{"compound": "InNi₂La₄B₆", "space_group": "R3̄m", "system": "gap: HSE06, wavelength: 248, period: 100, width: 30, height: 150", "method": "PBEsol, with independent particles", "film's refractive index n at 248 nm": 1.77, "film's extinction coefficient k at 248 nm": 2.38}
{"compound": "ThKRbCl₆", "space_group": "P3̄1c", "method": "r2SCAN+rVV10", "mean Bader charge (Rb) [e]": 0.89, "mean Bader charge (K) [e]": 0.87, "mean Bader charge (Th) [e]": 2.63, "mean Bader charge (Cl) [e]": -0.73}
{"compound": "GaIn₃As₂Sb₂", "space_group": "Amm2", "method": "PET-MAD-S 1.6+D3(BJ) (machine-learned potential)", "elastic Debye temperature [K]": 222.4}
{"compound": "marcasite-type RuAs₂", "system": "hole carriers", "method": "HSE06+SOC", "highest power factor over relaxation time (300 K) [×10¹⁰ W/(m K² s)]": 27, "highest power factor over relaxation time (600 K) [×10¹⁰ W/(m K² s)]": 89, "highest power factor over relaxation time (900 K) [×10¹⁰ W/(m K² s)]": 140}
{"compound": "Ag₅LaBa₂Se₆", "space_group": "C2/m", "method": "r2SCAN+rVV10", "energy of formation [eV per atom]": -1.2}
{"compound": "α-Sr₃P₂O₈", "space_group": "R3̄m", "system": "gap: HSE06, wavelength: 589, thickness: 500", "method": "r2SCAN with independent particles and HSE06's gap, at 589 nm", "refractive index at 589 nm, if that lies below the direct gap": 1.72, "birefringence at 589 nm, if that lies below the direct gap": 0.005}
{"compound": "Ni₃Ta₂S₈", "space_group": "Pbam", "system": "hole carriers", "method": "r2SCAN+SOC", "remark": "The undoped crystal's own electrons and holes change the coefficient by 10 μV/K or more up to 10¹⁹ per cm³ at 600 K and up to 10²⁰ at 900 K, and the second set's often at heavier doping and lower temperature too. Those values, of which some even have their sign reversed, hang on the gap, and on giving electrons and holes the same relaxation time. r2SCAN usually makes a gap too narrow", "Seebeck coefficient at 300 K (doping 1e+18 per cm³) [μV/K]": 665, "Seebeck coefficient at 300 K (doping 1e+19 per cm³) [μV/K]": 467, "Seebeck coefficient at 300 K (doping 1e+20 per cm³) [μV/K]": 272, "Seebeck coefficient at 300 K (doping 1e+21 per cm³) [μV/K]": 92}
{"compound": "L12 MnPt3", "space_group": "Pm-3m", "system": "+2% biaxial strain in the (111) plane, other dimensions held", "method": "r²SCAN", "lowest optical phonon at the zone centre (negative if imaginary) [cm⁻¹]": 105.9}
{"compound": "SrBaO₂", "space_group": "Pbcm", "system": "SL with (m, n) = (2, 2)", "method": "PET-OMAD-S (machine-learned potential)", "mean lattice thermal conductivity at 300 K [W/(m K)]": 2.973, "mean lattice thermal conductivity at 300 K with a single isotope of each element [W/(m K)]": 2.978}
{"compound": "TaMn₂Na₂Se₆", "space_group": "C2/m", "method": "r²SCAN", "states at Fermi level with spin-orbit coupling [per eV per atom]": 0.15}
{"compound": "PtRhCa₆", "space_group": "Amm2", "method": "r2SCAN+rVV10", "states at Fermi level with spin-orbit coupling [per eV per atom]": 0.56, "cohesive energy with spin-orbit coupling [eV/atom]": 3.48}
{"compound": "MgRh3Al2", "space_group": "P-3m1", "method": "r²SCAN", "remark": "metallic, and in good metals electrons carry most of the heat", "bulk over shear modulus": 1.70, "longitudinal sound speed [km/s]": 6.47, "transverse sound speed [km/s]": 3.71, "mean sound speed [km/s]": 4.12, "Debye temperature [K]": 515, "minimum lattice thermal conductivity [W/(m K)]": 1.4}
{"compound": "VBiBa₂O₆", "space_group": "Cmc2₁", "method": "r²SCAN", "energy above hull [meV/atom]": 44, "cohesive energy [eV/atom]": 5.45, "density [g/cm³]": 5.56, "formation energy with spin-orbit coupling [eV/atom]": -2.601}
{"compound": "CoNa₃F₇", "space_group": "Cm", "method": "r2SCAN+U", "energy of formation [eV per atom]": -2.4}
{"compound": "TlAgS₂O₈", "space_group": "C2/m", "method": "r²SCAN", "quadrupole coupling size (S) [MHz]": 4.72, "highest NQR line (S) [MHz]": 2.36}
{"compound": "YBiO2Br2", "space_group": "P4mm", "method": "r2SCAN shifted to the HSE06 gap+SOC", "refractive index at long wavelengths": 2.28, "electronic permittivity": 5.18, "refractive index at 589 nm": 2.38, "birefringence at long wavelengths": 0.147, "birefringence at 589 nm": 0.171, "Abbe number": 16}
{"compound": "ZnMg₃O₄", "space_group": "P4̄3m", "system": "(110) surface plane, outermost layer Mg₂O₂, subsurface MgZnO₂, from the bulk band edges", "method": "HSE06", "surface electron affinity [eV]": 2.2}
{"compound": "WIr₃/Si(111) Schottky junction", "method": "r²SCAN", "interface energy [J/m²]": -0.09}
{"compound": "Y4PTeSe2", "space_group": "P2/m", "method": "r2SCAN+rVV10", "bulk modulus [GPa]": 80}
{"compound": "MgSrK₂Sb₂", "space_group": "Pmc2₁", "method": "r2SCAN+rVV10", "lattice thermal conductivity in its best direction at 300 K by the Boltzmann equation in r2SCAN [W/(m K)]": 1.64}
{"compound": "Ca₄PBr₅", "space_group": "C2/m", "method": "HSE06", "volume [Å³ per atom]": 31}
{"compound": "Nd₃Ba₃NaSi₆O₂₀", "space_group": "Ama2", "method": "r²SCAN", "bulk modulus [GPa]": 92}
{"compound": "Mn2Pt2O7", "space_group": "Fd-3m", "method": "r²SCAN", "Curie temperature [K]": 416, "mean field temperature [K]": 567, "Curie Weiss temperature [K]": 567}
{"compound": "Sc2Te3", "space_group": "R-3c", "method": "r2SCAN+rVV10", "nearest neighbours (Sc–Te) [Å]": 2.90}